First-principles data

[r²SCAN] Li₂MgSc₄Ge₂Si₆O₂₄ [P1̄]: formation energy = -3.00 eV per atom
[r2SCAN+rVV10] C₂₄H₂₇NO₆ [P1]: electrons per atom (filled shells, C 2p) = 2.7, band centre from the valence band top (filled shells, C 2p) = -5.37 eV, electrons per atom (filled shells, H 1s) = 0.6, band centre from the valence band top (filled shells, H 1s) = -6.13 eV, electrons per atom (filled shells, O 2p) = 4.5, band centre from the valence band top (filled shells, O 2p) = -4.73 eV
[r²SCAN] Sr2Zn4GaSi3 [P-4m2]: colour CIELAB (L*) = 74, colour CIELAB (a*) = 2, colour CIELAB (b*) = -7, colour CIELAB (C*) = 7
[r²SCAN] ZrTaC [P3m1]: volume = 15.3 Å³ per atom